DFT results

W6Ta (Fmmm, no. 69) by GGA-PBEsol -> unit cell volume 448.3 Å³, number of formula units Z 4
HfS2 (Fd-3m, no. 227) by LDA -> volume of the unit cell (Z = 16) 1025 Å³, volume per atom 21.36 Å³
GeTiO4 (Cc, no. 9) by r²SCAN (remark: doubtful) -> volume of the conventional unit cell 493.2 Å³, number of formula units Z 4
Pt2Cu (Fd-3m) by SCAN+rVV10 -> unit cell volume (Z = 8) 371.7 Å³
Pt4PdLa2Si3 (P-4m2, no. 115) by r²SCAN -> volume of the unit cell 187.3 Å³, number of formula units Z 1
Rb2BaGeTe4 (P21212) by r2SCAN+rVV10 -> cell volume V (16 atoms) 633.4 Å³
CoMn3 (P6_3/mmc, no. 194) by r²SCAN -> unit cell volume (8 atoms) 81.88 Å³, volume per atom 10.24 Å³
SnTeS4 (C2/m, no. 12) by r2SCAN+D3(BJ) -> volume of the unit cell (Z = 2) 286.1 Å³
Ag3S2 (Fdd2, no. 43) by r²SCAN -> volume of the conventional unit cell (40 atoms) 809.6 Å³, volume per atom 20.24 Å³
CuCs5Sb2 (R-3m, no. 166) by r²SCAN -> cell volume V (hexagonal axes) 1074 Å³, number of atoms in the cell 24
rock salt TmAs by r²SCAN -> unit-cell volume (Z = 4) 193.4 Å³
Ba3SiS4O (R3m) by GGA-PBEsol -> volume of the unit cell (hexagonal axes, 27 atoms) 729.8 Å³, volume per atom 27.03 Å³
Ga3PAs2 (I4/mmm, no. 139) by r²SCAN -> unit cell volume (Z = 2) 218.1 Å³
Zn2AuPt3 (P4/mmm, no. 123) by r2SCAN+SOC -> conventional cell volume 89.09 Å³, number of formula units Z 1
ScOI (R-3m) by r2SCAN+D4 -> cell volume (hexagonal axes, Z = 6) 369.9 Å³
H2S (P4_2nm, no. 102) by rev-vdW-DF2 -> volume of the conventional unit cell 85.39 Å³, number of atoms in the cell 6
SnZnPt2Ca (P4/nmm, no. 129) by r2SCAN-L -> unit cell volume (Z = 2) 206.4 Å³
ordered BSi0.5Ge1.5P (C2, no. 5) by MACE-MPA-0 (machine-learned potential) -> unit cell volume 260.9 Å³, number of atoms in the cell 16
MgNb2O6 (P-31m) by GGA-PBEsol -> conventional cell volume 104.1 Å³, number of atoms in the cell 9
SnGe (P3m1) by PET-OMAD-S (machine-learned potential) -> unit cell volume 229.1 Å³, number of formula units Z 4
PtCoMnV (Pmmm, no. 47) by PET-OMat-S (machine-learned potential) -> volume of the conventional unit cell (4 atoms) 49.62 Å³
SnO2 (P6_222, no. 180) by PET-OMat-S (machine-learned potential) -> cell volume V 208.3 Å³, number of atoms in the cell 9
cubic ZrOS by GGA-PBEsol -> unit-cell volume 183.2 Å³, number of formula units Z 4
CdPt5P (P4/mmm, no. 123) by SCAN -> volume of the conventional unit cell 106.8 Å³, number of formula units Z 1
hcp Cd (P63/mmc) by r²SCAN -> volume of the conventional unit cell 44.73 Å³, number of atoms in the cell 2
ZnBaO2 (P3_121, no. 152) by GGA-PBE -> unit cell volume 210.7 Å³, number of formula units Z 3
CdLaSi (I4_1md, no. 109) by r²SCAN -> unit-cell volume 302.9 Å³, number of atoms in the cell 12
ordered LiZn0.25Cd0.75P (P-43m, no. 215) by PET-OMAD-S+D3(BJ) (machine-learned potential) -> unit cell volume 201.1 Å³, number of atoms in the cell 12
Sn2Ge5C (P1, no. 1) by GFN1-xTB (tight binding) -> unit cell volume (Z = 1) 177.6 Å³
ordered MgS0.6Se0.4 (R3m, no. 160) by PET-MAD-S 1.6+D3(BJ) (machine-learned potential) -> cell volume (hexagonal axes, 30 atoms) 711.6 Å³, volume per atom 23.72 Å³
KCdInSb2 (I-4m2) by HSEsol -> volume of the unit cell 319.9 Å³, number of atoms in the cell 10, volume per atom 31.99 Å³
SnCaTeO6 (P312, no. 149) by r²SCAN -> unit-cell volume (9 atoms) 121.0 Å³, volume per atom 13.44 Å³